Calculated properties

Crystal & Space group & Method & Result \\
\hline
InO4Ru & P2_1/c & r2SCAN meta-GGA & gain of the lowest order found, collinear or not, over the try's own 0.0 meV per magnetic atom; gain of a non-collinear order with the crystal held 0.0 meV per magnetic atom; gain of a non-collinear order over the lowest collinear one 0.0 meV per magnetic atom; gain of a non-coplanar order over the lowest flat or collinear one 0.0 meV per magnetic atom; lead of the lowest order, collinear or not, over parallel spins 129 meV per magnetic atom; magnetisation with spins free to turn 0.00 T \\
Fe3LiO9Pt2 & P6_3/mcm & r2SCAN+U & gain of the lowest order found, collinear or not, over the try's own 19.1 meV per magnetic atom; gain of a non-collinear order with the crystal held 21.9 meV per magnetic atom; angle between the nearest spins that lie on no one line 120 °; gain of a non-collinear order over the lowest collinear one 19.1 meV per magnetic atom; gain of a non-coplanar order over the lowest flat or collinear one 0.0 meV per magnetic atom; lead of the lowest order, collinear or not, over parallel spins 271 meV per magnetic atom \\